First-principles data

r2SCAN gives CsRbHfO3 (space group C2/c) an energy of formation of -2.68 eV per atom.

PET-MAD-S 1.6+D3(BJ) (machine-learned potential) gives Ca2PN3 (space group Cmc21) a lowest optical phonon at the zone centre (negative if imaginary) of 144.0 cm⁻¹.

HSE06 gives lanthanum substituting for hafnium next to tantalum substituting for hafnium in monoclinic hafnium oxide (space group P2₁/c) (remark: the host may rearrange around La_Hf–Ta_Hf(+2)) a transition level above valence band (+2/+1) of 0.22 eV and a transition level below conduction band (+2/+1) of 5.46 eV.

PBEsol predicts that tetragonal ordered Ca₂Sb₀.₅As₀.₅ (space group P4/mmm) has a resistivity at 300 K of 21.7 μΩ cm.

r2SCAN gives orthorhombic LaNi₄Sn₆ (space group Fmm2) an interband ε2 (3 eV) of 18 and an interband ε2 (5 eV) of 8.2.

r2SCAN+rVV10 shifted to the HSE06 gap gives orthorhombic Pb₂SnS₄ (space group Cmmm) a refractive index at 589 nm (along a) of 3.48, a refractive index at 589 nm (along b) of 3.26 and a refractive index at 589 nm (along c) of 3.23.

r2SCAN predicts that rhombohedral Ca₃Ag₇Al₂ (space group R3̄m) has a mean Bader basin volume (Ca) of 15.2 Å³, a mean Bader basin volume (Ag) of 25.1 Å³ and a mean Bader basin volume (Al) of 13.9 Å³.

HSE06 gives the monoclinic rubidium dihydrogen phosphite(100) surface (space group P2₁/c) (outermost layer H, subsurface HO, P (out of RbPO), a half layer of O, RbO (out of RbPO), H and O, from the bulk band edges) a surface ionization energy of 6.74 eV.

r2SCAN gives rhombohedral Ba₃LaTa₃O₁₂ (space group R3m) an electrons per atom (filled shells, Ta 5d) of 2.4, a band centre from the valence band top (filled shells, Ta 5d) of -3.26 eV, an electrons per atom (filled shells, O 2p) of 5.0 and a band centre from the valence band top (filled shells, O 2p) of -1.88 eV.

r2SCAN+rVV10 predicts that C18H12Lu2O14 (space group P-1) has a field gradient Vzz (Lu) of -8.25 ×10²¹ V/m², a field gradient's asymmetry (Lu) of 0.60, a quadrupole coupling size (Lu) of 696 MHz and a highest NQR line (Lu) of 144 MHz.

r2SCAN gives manganese substituting for indium in a-In₄₀O₆₀ (mean over sites, Fermi level at the valence band's top, against δ-Mn and tetragonal In) (remark: the same calculation in HSE06 failed its lab check; a learned potential made the glass; only 3 of 6 sites gave a value) a formation energy (charge -1) of 1.97 eV.

r2SCAN gives monoclinic La₄CuIn (space group C2/c) a mean Bader basin volume (La) of 30.4 Å³, a mean Bader basin volume (Cu) of 24.4 Å³ and a mean Bader basin volume (In) of 38.6 Å³.

r2SCAN predicts that strontium substituting for lanthanum in a-La₁₈.₁₈O₆₃.₆₄Si₁₈.₁₈ (⟨…⟩ over sites) (remark: the same calculation in HSE06 failed its lab check; a learned potential made the glass) has a transition level above valence band (0/-1) of 0.42 eV.

r2SCAN predicts that hexagonal HfPdSi (space group P6̄2m) has a plasma frequency of 1.52 eV, a rms Fermi velocity of 1.82 ×10⁵ m/s, a resistivity times mean free path of 48.4 ×10⁻¹⁶ Ω m², a lowest plasma frequency of 1.27 eV, a highest plasma frequency of 1.93 eV and a resistivity times mean free path along best axis of 34.3 ×10⁻¹⁶ Ω m².

r2SCAN+rVV10 gives NdZn(110) on top of SrAs(101̄0) (remark: this method failed a lab check: work of separation) a work of separation of 1.45 J/m².

r2SCAN predicts that tetragonal YMg₂Pt₉ (space group P4/mmm) (remark: metallic, and in good metals electrons carry most of the heat) has a bulk over shear modulus of 2.52, a longitudinal sound speed of 4.27 km/s, a transverse sound speed of 2.18 km/s, a mean sound speed of 2.44 km/s, a Debye temperature of 289 K and a minimum lattice thermal conductivity of 0.76 W/(m K).

r2SCAN predicts that tetragonal Ti₄VGa₃ (space group I4/mmm) has an energy of formation of -0.43 eV per atom.

HSE06 predicts that cubic ordered Sr₃Sn₀.₅Si₀.₅O (space group Fm3̄m) (remark: doubtful: it includes the strain energy of another functional's geometry) has an energy of mixing from Sr3SnO and Sr3SiO in the Pm-3m structure of 5.041 meV/atom.

r2SCAN gives tetragonal Ti₂WGa (space group P4/mmm) an electrons per atom (filled shells, Ti 3d) of 2.9, a band centre from the Fermi level (filled shells, Ti 3d) of -1.60 eV, an electrons per atom (filled shells, W 5d) of 5.1, a band centre from the Fermi level (filled shells, W 5d) of -1.81 eV, an electrons per atom (filled shells, Ga 4s) of 1.2 and a band centre from the Fermi level (filled shells, Ga 4s) of -6.77 eV.

PET-OMat-S (machine-learned potential) gives the tetragonal Sc₅GeS₄(110) surface (space group I4/m) (thickness t = 11.7 Å) a surface energy of 0.75 J/m².

rev-vdW-DF2 gives tetragonal PrNdSb (space group I4/mmm) (remark: 4f moments left out) a net moment of 0.00 μB per atom.

HSE06 gives rhombohedral LaScO₂ (space group R3̄m) (at 12 gigapascals) a lowest optical phonon at the zone centre (negative if imaginary) of 140.7 cm⁻¹.

r2SCAN predicts that monoclinic Ag₂Cr₂SbS₆ (space group C2/m) (T/K = 600) has a frequency below which heat is carried in 100 nm grains (50%) of 78 cm-1 and a frequency below which heat is carried in 100 nm grains (90%) of 173 cm-1.

PET-OMAD-S (machine-learned potential) gives tetragonal HgAl₂Te₄ (space group P4̄2m) a shear modulus (Hill average) of 14.68 GPa, a Young's modulus (Hill average) of 38.13 GPa, an elastic constant C11 of 48.18 GPa, an elastic constant C12 of 34.00 GPa, an elastic constant C13 of 21.30 GPa and an elastic constant C33 of 40.00 GPa.